We ran r²SCAN on PbZn2GeO6 (space group R3) and found that its total magnetic moment per formula unit is 0.00 μB.

When Pb2TeO5 (space group C2/c) is calculated with r²SCAN, the total magnetic moment per formula unit is 0.00 μB.

We ran GGA-PBEsol on EuCdGeS4 (space group Ama2) (remark: in its own antiferromagnetic order) and found that its total magnetic moment per formula unit is 0.00 μB.

We ran r²SCAN on Sc5TiAu4 (space group P4/mmm) and found that its total magnetic moment per formula unit is 0.00 μB.

We ran LDA+SOC on Hf5Ir4Co (space group P4/mmm) (remark: not the ground state) and found that its total magnetic moment per formula unit is 0.16 μB.

We ran r²SCAN on PaIr2B2C (space group I4/mmm) and found that its total magnetic moment per formula unit is 0.67 μB.

When Ba2GaSnN (space group P21/m) is calculated with r²SCAN+rVV10, the total magnetic moment per formula unit is 0.00 μB.

We ran GGA-PBE on Cu2B2S3 (space group P31m) and found that its total magnetic moment per formula unit is 0.00 μB.

When UAl2 (space group Fd-3m) is calculated with HSE (remark: other calculations of this phase find no net moment), the total magnetic moment per formula unit is 3.22 μB.

When L21 MnRh2Al is calculated with SOGGA (remark: other calculations of this phase find no net moment), the total magnetic moment per formula unit is 4.07 μB.

When double perovskite Sr2CaTeO6 is calculated with r²SCAN, the total magnetic moment per formula unit is 0.00 μB.

When Ta9W12SnBi (space group P4/nmm) is calculated with r²SCAN, the total magnetic moment per formula unit is 0.00 μB.